Compound	Symmetry	expt.	Functional	Result
CsCl-type LaIn	Pm-3m	-	DFT (PBEsol)	C44 41.00 GPa; ν_H 0.321
AlWMoNi	F-43m	-	r2SCAN meta-GGA	C44 108.0 GPa; ħω_p (directional average) 4.278 eV; direction-averaged ρλ 9.964 10⁻¹⁶ Ω m²; ν_H 0.348; longitudinal wave velocity of the polycrystalline aggregate 5.502 km/s; polycrystalline transverse sound velocity 2.655 km/s
ScInAlN3	P3m1	-	SevenNet-0 (machine-learned potential)	C44 77.45 GPa; ν_H 0.326; longitudinal wave velocity of the polycrystalline aggregate 6.873 km/s; polycrystalline transverse sound velocity 3.495 km/s; Debye characteristic temperature from elastic data 523.1 K
RhPtAl₂	P4/mmm	-	DFT (PBEsol)	C44 100.2 GPa
rocksalt niobium carbide	-	C44 = 150 GPa (rock salt, single crystal), Poisson's ratio = 0.21 (fcc)	r2SCAN meta-GGA	C44 177.9 GPa; ħω_p (directional average) 7.676 eV; direction-averaged ρλ 7.133 10⁻¹⁶ Ω m²; ν_H 0.224; longitudinal wave velocity of the polycrystalline aggregate 8.766 km/s; polycrystalline transverse sound velocity 5.229 km/s
rocksalt cesium fluoride	Fm3̄m	C44 = 7.03 GPa (NaCl structure), Poisson's ratio = 0.323 (NaCl structure, polycrystal, 298 K, Voigt-Reuss-Hill average of single-crystal constants, from single-crystal elastic constants), Debye temperature = 245 K	DFT (PBE)	C44 7.96 GPa; ν_H 0.302; longitudinal wave velocity of the polycrystalline aggregate 2.755 km/s; polycrystalline transverse sound velocity 1.468 km/s; Debye characteristic temperature from elastic data 159.8 K
CaZn₅	P6/mmm	-	PET-OMAD-S (machine-learned potential)	C44 45.14 GPa; ν_H 0.259; longitudinal wave velocity of the polycrystalline aggregate 4.510 km/s; polycrystalline transverse sound velocity 2.571 km/s; Debye characteristic temperature from elastic data 332.9 K
cobalt monoboride	Pm3̄m	CoB (Pnma): Debye temperature = 696 K (calorimetric, low-temperature specific heat)	DFT (PBEsol)	C44 124.3 GPa; ν_H 0.322; longitudinal wave velocity of the polycrystalline aggregate 8.301 km/s; polycrystalline transverse sound velocity 4.255 km/s; Debye characteristic temperature from elastic data 728.2 K